Calculated properties

At the GFN1-xTB (tight binding) level, fluorite TiO2 shows a unit cell volume (12 atoms) of 108.6 Å³ and a volume per atom of 9.048 Å³.

According to r2SCAN+rVV10, LaNdSiS in I-4m2 has a cell volume V (16 atoms) of 428.5 Å³.

At the MACE-MPA-0 (machine-learned potential) level, NbTi2SiC4 in P3m1 shows a unit cell volume of 101.8 Å³ and a number of atoms in the cell of 8.

At the r²SCAN level, La3RhIn4 in Im-3m, cubic shows a cell volume (Z = 2) of 446.0 Å³.

According to GGA-PBE, Pt6InAs in P4/mmm, tetragonal has a unit-cell volume of 130.3 Å³, a number of formula units Z of 1 and a volume per atom of 16.29 Å³.

At the r2SCAN+rVV10 level, Pu2Se3 in Pnma, orthorhombic shows a conventional cell volume of 512.0 Å³ and a number of formula units Z of 4.

According to r²SCAN, LuSc3O6 in R3, rhombohedral has a unit cell volume (hexagonal axes, Z = 3) of 363.3 Å³.

According to GGA-PBEsol, EuTl3 in Pm-3m, cubic has a unit cell volume (4 atoms) of 107.8 Å³ and a volume per atom of 26.94 Å³.

At the r²SCAN level, Fe3Ni20B6 in Fm-3m shows a unit cell volume (Z = 4) of 1116 Å³.

According to r²SCAN, K2InGaTe4 in I-4, tetragonal has a conventional cell volume of 617.3 Å³ and a number of formula units Z of 2.

At the MACE-MPA-0 (machine-learned potential) level, AlMo6 in C2/m, monoclinic shows a unit cell volume of 217.6 Å³ and a number of formula units Z of 2.

At the GGA-PBEsol level, W2VC2Si in Cm, monoclinic shows a unit cell volume of 135.9 Å³ and a number of atoms in the cell of 12.